rhombohedral ScGaN2 in R-3m
functional: r2SCAN
volume of the conventional unit cell (hexagonal axes): 124.4 Å³
number of atoms in the cell: 12

monoclinic Y2CoNi11P7 in Pm
functional: PBE
volume of the conventional unit cell (21 atoms): 259.3 Å³